r2SCAN+rVV10 gives C14H12CdN8S2 (space group P-1) an electron band mass of 7.10 m_0.
r2SCAN meta-GGA gives La3NbO4S3 (space group Pna21) an electron band mass of 16.00 m_0.